We ran r²SCAN+rVV10 on a hexagonal WN (101̄2)/rock-salt MgO (100) stack, coincidence cell 2 (remark: this method failed a lab check: work of separation) and found that its work of separation is 1.96 J/m².
When a cubic Co₂MnSi (110)/rhombohedral PdCoO₂ (011̄2) stack is calculated with r²SCAN+rVV10, the work of separation is 2.66 J/m², the shortest distance across is 1.80 Å and the contact potential is -0.318 eV.
When a hexagonal ZrNi₃ (0001)/orthorhombic Mo₂C (010) stack is calculated with r²SCAN+rVV10, the work of separation is 4.38 J/m², the shortest distance across is 1.95 Å and the contact potential is 0.51 eV.
When P63/mmc Ti2AlC(0001) on I-4 ZnGa2S4(100) is calculated with r²SCAN+rVV10 (remark: this method failed a lab check: work of separation), the work of separation is 2.77 J/m².
We ran r²SCAN+rVV10 on a bcc Cs (100)/cubic TaC (100) stack and found that its work of separation is 0.51 J/m², its shortest distance across is 3.42 Å and its contact potential is -1.67 eV.
We ran r²SCAN+rVV10 on a bcc Na (110)/hexagonal Pt₂B (101̄0) stack and found that its work of separation is 1.90 J/m², its shortest distance across is 2.84 Å and its contact potential is -2.53 eV.
When an orthorhombic Cr₃C₂ (001)/trigonal Ta₂C (0001) stack is calculated with r²SCAN+rVV10, the work of separation is 5.46 J/m², the shortest distance across is 2.40 Å and the contact potential is -0.166 eV.
We ran r²SCAN+rVV10 on a trigonal BaMg₂Sb₂ (0001)/rhombohedral Cs₂O (0001) stack and found that its work of separation is 0.260 J/m², its shortest distance across is 3.78 Å and its interface dipole is 1.41 eV.
We ran r²SCAN+rVV10 on R-3m MgCN2(01-12) on Pnna GeAsSe(001) and found that its work of separation is 0.28 J/m², its shortest distance across is 3.17 Å and its interface dipole is -0.03 eV.
We ran r²SCAN+rVV10 on an orthorhombic Co₂Si (001)/cubic BaO (100) stack (remark: this method failed a lab check: work of separation) and found that its work of separation is 0.93 J/m².
We ran r²SCAN+rVV10 on P-62m TaN(10-11) on Pna21 ZnSiN2(010) (remark: this method failed a lab check: work of separation) and found that its work of separation is 2.34 J/m².
We ran r²SCAN+rVV10 on a rhombohedral NaTmS₂ (0001)/hexagonal ZnO (0001)A stack and found that its work of separation is 1.51 J/m², its shortest distance across is 2.13 Å and its interface dipole is -2.96 eV.
When a monoclinic CuAl (001)/cubic YMg (100) stack is calculated with r²SCAN+rVV10, the work of separation is 3.05 J/m², the shortest distance across is 2.65 Å and the contact potential is 1.42 eV.
When a B2 ErMg (110)/orthorhombic Cr₃C₂ (001) stack is calculated with r²SCAN+rVV10, the work of separation is 3.40 J/m², the shortest distance across is 2.45 Å and the contact potential is -0.98 eV.
When P4/mcc TaTe4(100) on Im-3m W(110), fit 3 is calculated with r²SCAN+rVV10, the work of separation is 2.00 J/m², the shortest distance across is 2.60 Å and the contact potential is -0.0886 eV.
We ran r²SCAN+rVV10 on a cubic AlAs (110)/monoclinic Ta₂O₅ (100) stack and found that its work of separation is 0.71 J/m², its shortest distance across is 1.75 Å and its interface dipole is 0.26 eV.
We ran r²SCAN+rVV10 on a hexagonal TaSi₂ (101̄0)/orthorhombic Zr₃AlN (010) stack and found that its work of separation is 4.11 J/m², its shortest distance across is 2.61 Å and its contact potential is 0.59 eV.
When a trigonal PtSe₂ (0001)/rhombohedral PdCoO₂ (0001) stack is calculated with r²SCAN+rVV10, the work of separation is 2.57 J/m², the shortest distance across is 2.32 Å and the contact potential is 0.42 eV.
When an orthorhombic CsS (101)/cubic BaZrO₃ (110) stack is calculated with r²SCAN+rVV10, the work of separation is 0.705 J/m², the shortest distance across is 2.78 Å and the interface dipole is -3.02 eV.
We ran r²SCAN+rVV10 on an orthorhombic NiGe (101)/monoclinic Ir₄Si₅ (001) stack and found that its work of separation is 2.86 J/m², its shortest distance across is 2.16 Å and its contact potential is 0.40 eV.
We ran r²SCAN+rVV10 on a L12 CuAu₃ (100)/tetragonal SrWO₄ (001) stack (remark: this method failed a lab check: work of separation) and found that its work of separation is 0.94 J/m².
When a cubic CoSi (100)/trigonal Co₂AlSi₂ (112̄0) stack is calculated with r²SCAN+rVV10, the work of separation is 3.28 J/m², the shortest distance across is 2.16 Å and the contact potential is -0.39 eV.
We ran r²SCAN+rVV10 on Pmmn Ag3Sn(100) on I-42d MgGeP2(110) (remark: this method failed a lab check: work of separation) and found that its work of separation is 1.11 J/m².
We ran r²SCAN+rVV10 on a zinc-blende BeTe (110)/tetragonal AlGaAs₂ (100) [zincblende (110)] stack, coincidence cell 3 and found that its work of separation is 0.56 J/m², its shortest distance across is 2.25 Å and its interface dipole is -0.12 eV.